{"formula": "In₃NiY₃Ge₂", "sg": "P6̄2m", "xc": "r2SCAN meta-GGA", "magnetic moment per atom [μB/atom]": 0.00}
{"formula": "AmCs₂Cl₄", "sg": "I4/mmm", "xc": "r2SCAN+rVV10", "magnetic moment per atom [μB/atom]": 1.00}
{"formula": "Np₅Sr₅O₁₉", "sg": "P1", "xc": "r2SCAN+U", "magnetic moment per atom [μB/atom]": 0.00}
{"formula": "RhSrTeO₆", "sg": "P312", "xc": "r2SCAN meta-GGA", "magnetic moment per atom [μB/atom]": 0.11}